Calculated properties

When orthorhombic ScNiC2 (Amm2) is calculated with derived from VASP (r²SCAN) and from the RPA on formation and cohesion (on r²SCAN's orbitals), the absolute difference between the RPA and DFT formation energies is 0.05 eV atom⁻¹.